| crystal | symmetry | theory | result |
|---|---|---|---|
| Ti₂CuC | No. 194 | r2SCAN | volume of the conventional unit cell (Z = 2) 103.3 Å³ |
| Sn₂Ge₃C | No. 8 | GAM | cell volume 286.7 Å³; number of atoms in the cell 12 |
| V3GeS8 | Immm | r²SCAN+D3(BJ) | cell volume V 437.7 Å³; number of atoms in the cell 24 |
| MgSiN₂ | No. 156 | PET-OMAD-S+D3(BJ) (machine-learned potential) | volume of the conventional unit cell 42.61 Å³; number of atoms in the cell 4; volume per atom 10.65 Å³ |
| FeClF | No. 59 | r²SCAN+rVV10 | unit cell volume (6 atoms) 105.1 Å³; volume per atom 17.52 Å³ |
| Sr₂ZrRuO₆ | No. 87 | MACE-MPA-0 (machine-learned potential) | unit cell volume (Z = 2) 269.6 Å³ |
| CoIr | Pnma | r2SCAN | unit cell volume (Z = 4) 101.0 Å³ |
| Re₈CuAl₅ | No. 123 | r2SCAN | unit cell volume (28 atoms) 392.0 Å³; volume per atom 14.00 Å³ |
| Ag₃Ga₂AlSeS₅ | No. 1 | PBEsol | conventional cell volume (24 atoms) 512.5 Å³ |
| Li₃EuBi₂S₆ | No. 12 | MACE-MPA-0 (machine-learned potential) | volume of the unit cell 524.2 Å³; number of formula units Z 2; volume per atom 21.84 Å³ |
| Rb₂K₃TlBr₆ | No. 12 | r²SCAN+rVV10 | cell volume 883.0 Å³; number of formula units Z 2; volume per atom 36.79 Å³ |
| ErPt2Zn3 | P6/mmm | PBEsol | cell volume V (Z = 1) 100.9 Å³; volume per atom 16.81 Å³ |